crystal & symmetry & system & method & calculated VBM–CBM gap [eV] \\
\hline
Cd$_{2}$MgS$_{2}$Te & P3m1, no. 156 & at p = 1.5 GPa & HISS & 1.35 \\
Ag$_{3}$As$_{6}$Ge$_{5}$ & I$\bar{4}$3m, no. 217 & - & HSE06 & 0.94 \\